DFT results

Crystal, Space group, System, Theory, First-shell As bond distance (max.) [angstrom], Mean ε_trans [%]
B4AlSb3As2, "Imm2, #44", uniaxially strained by +0.75% along [001], r²SCAN, 2.198, -0.167